We ran DFT-PBEsol on Au3NbSeTe3 [R3m] and found that its unit-cell volume (hexagonal axes, 24 atoms) is 694.5 Å³.

We ran PBE+D3(BJ) on Ti2P3I3 [Pm] and found that its conventional cell volume (Z = 1) is 191.9 Å³.

We ran GAM on Hg3Zn2Se5 [R3m] and found that its unit cell volume (hexagonal axes) is 887.0 Å³ and its number of formula units Z is 3.

When SnTi2Se6 [C2/m] is calculated with rev-vdW-DF2, the unit cell volume is 430.8 Å³ and the number of atoms in the cell is 18.

We ran r²SCAN+U on CeMo2O7 [I4/mmm] and found that its volume of the conventional unit cell is 252.4 Å³ and its number of formula units Z is 2.

When MgInCu4 [F-43m] is calculated with MS-B86bl, the conventional cell volume is 342.4 Å³ and the number of atoms in the cell is 24.

When ZrSPo [Pnma] is calculated with r²SCAN+rVV10, the unit cell volume is 341.0 Å³ and the number of formula units Z is 4.

We ran DFT-PBEsol on Cd3Zn2SeTe4 [F222] and found that its unit cell volume is 1206 Å³, its number of atoms in the cell is 40 and its volume per atom is 30.16 Å³.

We ran DFT-PBE on Pr4Co5P5 [Cmcm] and found that its unit cell volume (56 atoms) is 962.1 Å³ and its volume per atom is 17.18 Å³.

We ran DFT-PBE on CaNi5 [P6/mmm] and found that its cell volume is 83.11 Å³ and its number of formula units Z is 1.

We ran r²SCAN+U on W7Sb(P2O7)8 [P-1] and found that its volume of the unit cell is 1051 Å³ and its number of formula units Z is 1.

When VSeTe [P-6m2] is calculated with rev-vdW-DF2, the volume of the conventional unit cell (Z = 2) is 134.2 Å³ and the volume per atom is 22.36 Å³.

When La2GaAlS6 [C2/m] is calculated with MACE-MPA-0 (machine-learned potential), the volume of the unit cell (20 atoms) is 424.2 Å³.

When Ba2FeTaO6 (barium iron tantalate) [Fm-3m] is calculated with PET-OMat-S (machine-learned potential), the unit cell volume (Z = 4) is 551.4 Å³ and the volume per atom is 13.79 Å³.

We ran SevenNet-0+D3(BJ) (machine-learned potential) on ε-bismuth oxide [Pccn] and found that its unit cell volume (Z = 4) is 344.4 Å³.

When Li2MgH4 [Cmmm] is calculated with DFT-r2SCAN, the volume of the unit cell is 141.5 Å³ and the number of atoms in the cell is 14.